Calculated properties

[r2SCAN with HSE06 band edges] tetragonal cadmium beryllium sulfide (Cd3BeS4) (No. 121), cadmium vacancy, Wyckoff position 2a at (0, 0, 0), chemical potentials most favourable to the defect: formation energy with Fermi level at valence band top (charge +4) = 0.86 eV, formation energy with Fermi level at valence band top (charge +2) = 0.85 eV, formation energy with Fermi level at valence band top (charge +1) = 2.10 eV, formation energy with Fermi level at valence band top (charge 0) = 2.80 eV, formation energy with Fermi level at valence band top (charge -1) = 3.15 eV, formation energy with Fermi level at valence band top (charge -2) = 4.47 eV
[r2SCAN+rVV10 with HSE06 band edges] monoclinic Sr3Si2As4 (No. 15), germanium replacing arsenic, Wyckoff position 8f (0.25, 0.2, 0.28), at the chemical potential limit most favorable to the defect (remark: further charges may be stable): formation energy with Fermi level at valence band top (charge 0) = 0.99 eV, formation energy with Fermi level at valence band top (charge -1) = 1.75 eV
[r2SCAN+rVV10 with HSE06 band edges] orthorhombic cesium erbium zinc selenide (CsErZnSe3) (No. 63), selenium vacancy, Wyckoff position 8f (0, 0.38, 0.56), at the chemical potential limit most favorable to the defect (remark: further charges may be stable): formation energy with Fermi level at valence band top (charge +2) = -0.65 eV, formation energy with Fermi level at valence band top (charge +1) = 0.43 eV, formation energy with Fermi level at valence band top (charge 0) = 1.62 eV
[r2SCAN with HSE06 band edges] rhombohedral Sr2CaB2O6 (No. 166), beryllium replacing boron, under the most favorable growth conditions for the defect (remark: further charges may be stable; The perfect crystal gains by a distortion that a defect or a carrier set off in another calculation, so it is probably unstable at 0 K, and these numbers are for the undistorted form): formation energy with Fermi level at valence band top (charge +1) = 1.90 eV, formation energy with Fermi level at valence band top (charge 0) = 1.54 eV, formation energy with Fermi level at valence band top (charge -1) = 2.84 eV
[r2SCAN with HSE06 band edges] wolframite-type ScTaO4 (P2/c), Sc vacancy, in the growth that favours it most (remark: further charges may be stable): formation energy with Fermi level at valence band top (charge +2) = 3.28 eV, formation energy with Fermi level at valence band top (charge +1) = 4.68 eV, formation energy with Fermi level at valence band top (charge 0) = 6.43 eV, formation energy with Fermi level at valence band top (charge -1) = 7.89 eV, formation energy with Fermi level at valence band top (charge -3) = 10.63 eV
[r2SCAN+rVV10 with HSE06 band edges] tetragonal cesium silver oxide (CsAgO) (No. 139), barium replacing cesium, under the most favorable growth conditions for the defect (remark: further charges may be stable): formation energy with Fermi level at valence band top (charge 0) = 2.10 eV
[r2SCAN with HSE06 band edges] Pb3GeO5 (P21), Tl on Pb's site, site 2a at 0.01 0 0.02, in the growth that favours it most: formation energy with Fermi level at valence band top (charge +1) = 0.42 eV, formation energy with Fermi level at valence band top (charge 0) = 0.92 eV, formation energy with Fermi level at valence band top (charge -1) = 1.88 eV
[r2SCAN+rVV10 with HSE06 band edges] orthorhombic GeO (No. 29), fluorine replacing oxygen, under the most favorable growth conditions for the defect: formation energy with Fermi level at valence band top (charge +1) = -0.10 eV, formation energy with Fermi level at valence band top (charge -1) = 2.91 eV
[r2SCAN+rVV10 with HSE06 band edges] orthorhombic barium gold tin sulfide (BaAu2SnS4) (No. 20), potassium replacing barium, under the most favorable growth conditions for the defect: formation energy with Fermi level at valence band top (charge 0) = 0.51 eV, formation energy with Fermi level at valence band top (charge -1) = 0.56 eV
[r2SCAN with HSE06 band edges] BaBiSbO6 (P-31c), interstitial H, in equilibrium with the phases into which the crystal would decompose (remark: further charges may be stable): formation energy with Fermi level at valence band top (charge +1) = -1.66 eV, formation energy with Fermi level at valence band top (charge -1) = 4.07 eV
[r2SCAN with HSE06 band edges] tetragonal silver zinc aluminum selenide (AgZn2AlSe4) (No. 121), ytterbium replacing silver, under the most favorable growth conditions for the defect: formation energy with Fermi level at valence band top (charge +2) = -0.21 eV, formation energy with Fermi level at valence band top (charge -1) = 5.35 eV
[r2SCAN with HSE06 band edges] monoclinic Sn2Zn2AsP3 (No. 5), oxygen replacing phosphorus, Wyckoff site 2b, x = 0, y = 0.78, z = 0.5, growth conditions minimizing the defect formation energy (remark: further charges may be stable): formation energy with Fermi level at valence band top (charge +1) = 1.35 eV, formation energy with Fermi level at valence band top (charge 0) = 2.09 eV, formation energy with Fermi level at valence band top (charge -1) = 2.78 eV, formation energy with Fermi level at valence band top (charge -2) = 4.57 eV, formation energy with Fermi level at valence band top (charge -3) = 6.45 eV
[r2SCAN with HSE06 band edges] SrSiN2 (P21/c), N on Si's site, in the growth that favours it most: formation energy with Fermi level at valence band top (charge +1) = 5.67 eV
[r2SCAN+rVV10 with HSE06 band edges] Na2SiO2(OH)2·4H2O (P-1), H vacancy, site 2i at 0.28 0.92 0.44, in the growth that favours it most: formation energy with Fermi level at valence band top (charge +1) = 0.83 eV, formation energy with Fermi level at valence band top (charge 0) = 2.07 eV, formation energy with Fermi level at valence band top (charge -1) = 4.15 eV
[r2SCAN with HSE06 band edges] Ba3Si4P6 (P21/m), Si vacancy, site 2e at 0.83 0.25 0.3, in the growth that favours it most: formation energy with Fermi level at valence band top (charge +4) = 1.93 eV, formation energy with Fermi level at valence band top (charge +3) = 1.88 eV, formation energy with Fermi level at valence band top (charge +1) = 2.00 eV, formation energy with Fermi level at valence band top (charge 0) = 2.22 eV, formation energy with Fermi level at valence band top (charge -2) = 4.79 eV
[r2SCAN with HSE06 band edges] rhombohedral strontium zinc palladium oxide (Sr3ZnPdO6) (No. 167), strontium vacancy, under the most favorable growth conditions for the defect: formation energy with Fermi level at valence band top (charge +2) = 4.70 eV, formation energy with Fermi level at valence band top (charge 0) = 4.64 eV, formation energy with Fermi level at valence band top (charge -1) = 4.93 eV, formation energy with Fermi level at valence band top (charge -2) = 5.85 eV